Compound & Space group & Method & Result \\
\hline
Nd$_2$BiO$_2$ & I4/mmm & PBEsol & cell volume V (Z = 2) 218.3 Å³ \\
antifluorite Mg2Ge & Fm-3m & optB86b-vdW & cell volume V 259.2 Å³; number of atoms in the cell 12 \\
Zn$_4$As$_2$S & P3m1 & LDA & cell volume V (Z = 1) 154.8 Å³; volume per atom 22.11 Å³ \\
RbVCl$_6$ & R-3 & r2SCAN+rVV10 & cell volume V (hexagonal axes, Z = 3) 597.8 Å³ \\